Computed values

compound  symmetry  method  result
Al$_2$InN$_3$  I$\bar{4}$m2  r²SCAN  cell volume (Z = 2) 143.6 Å³
Ce$_3$LaN$_4$  Cmmm  r²SCAN  cell volume 269.6 Å³; number of atoms in the cell 16; volume per atom 16.85 Å³
BiCu$_2$V  P4/mmm  r2SCAN+rVV10  cell volume 263.8 Å³; number of atoms in the cell 16
MgGaAlS4  I-4  r2SCAN+rVV10  cell volume (Z = 2) 305.1 Å³